Computed values

With AM05, we obtain for HfCo2 (#227) a total magnetic moment of 0.56 μB per formula unit.
Calculations on Er5NiPb3 (#193) with r2SCAN (remark: 4f moments left out) yield a total spin moment of 0.00 μB/formula unit.
With r2SCAN+rVV10, we obtain for WB2S4 (#166) a total spin moment of 0.00 μB per formula unit.
With r2SCAN, we obtain for Hf2CoPt (#63) a magnetic moment per formula unit of 0.00 μB.
With r2SCAN+U, we obtain for Cd3Ni2SnO7 (#166) a magnetic moment of 0.00 μB per formula unit.
With r2SCAN, we obtain for DyGa3Ge3 (#146) (remark: 4f moments left out) a net moment per formula unit of 0.00 μB.
Calculations on Cr3N (P6322) with PBEsol yield a total magnetic moment per formula unit of 0.00 μB.
With r2SCAN, we obtain for RbCr5Te8 (#12) a magnetic moment per formula unit of 15.00 μB.
With r2SCAN, we obtain for ScHf5Pd16Si7 (Pmm2) a magnetic moment per formula unit of 0.00 μB.
Calculations on GdHfMn4 (#194) with PBE+U (remark: another spin order may be lower) yield a magnetic moment of 3.52 μB per formula unit.
With r2SCAN, we obtain for Re2AlSi (#99) a total magnetic moment of 0.00 μB per formula unit.
Calculations on Na2AgH3 (#36) with r2SCAN yield a total moment μ_tot of 0.00 μB per formula unit.
With PBEsol, we obtain for CoRhNi6Cu6 (#6) (remark: another spin order may be lower) a total spin moment of 5.41 μB/formula unit.
Calculations on ScIr5P (P4/mmm) with r2SCAN yield a total spin moment per formula unit of 0.00 μB.
Calculations on Li14Al2Si3 (#166) with PBE yield a net moment of 0.00 μB/formula unit.
With r2SCAN, we obtain for Ba2CaF6 (#71) a total magnetization per formula unit of 0.00 μ_B.
Calculations on MgBe5Pd2Te8 (P-4m2) with r2SCAN+rVV10 yield a magnetic moment of 0.00 μB/formula unit.
Calculations on perovskite NaMgH3 with HSE06+D3 yield a magnetic moment of 0.00 μB per formula unit.
Calculations on Co2SiO4 (#227) with BLYP yield a total magnetic moment of 6.00 μB/formula unit.
With N12, we obtain for Fe5PdNi6 (Cmmm) a magnetic moment of 16.83 μB per formula unit.
With r2SCAN, we obtain for YScIr4B4 (F222) a magnetic moment per formula unit of 0.00 μB.
Calculations on TiFe2Co2Ni7 (P-4m2) with MS2 (remark: another spin order may be lower) yield a total spin moment per formula unit of 12.69 μB.
With r2SCAN, we obtain for HgAs2O6 (#193) a total spin moment of 0.00 μB per formula unit.
With optB88-vdW, we obtain for Mg3VO4 (#13) a total moment μ_tot of 0.00 μB per formula unit.
Calculations on Mn2FeNi9 (#65) with LDA (remark: another spin order may be lower) yield a total spin moment per formula unit of 13.30 μB.
Calculations on CdCo2O4 spinel with r2SCAN yield a magnetic moment per formula unit of 0.00 μB.
With r2SCAN, we obtain for Be15CoS16 (#217) (remark: the magnetic order is undecided) a magnetic moment of 3.00 μB per formula unit.
With r2SCAN+rVV10, we obtain for Ru2CoCu (#166) (remark: doubtful; another spin order may be lower) a total magnetization per formula unit of 2.21 μ_B.
Calculations on Ac3NS3 (#161) with r2SCAN yield a total magnetic moment of 0.00 μB per formula unit.
Calculations on MoP (#216) with PBEsol (remark: another spin order may be lower) yield a net moment per formula unit of 0.81 μB.
Calculations on MnFe2Pt2Ni7 (#47) with LDA (remark: another spin order may be lower) yield a magnetic moment of 14.19 μB per formula unit.
Calculations on CrTaSe5 (P21/m) with r2SCAN+rVV10 (remark: the magnetic order is undecided) yield a total magnetic moment of 2.85 μB/formula unit.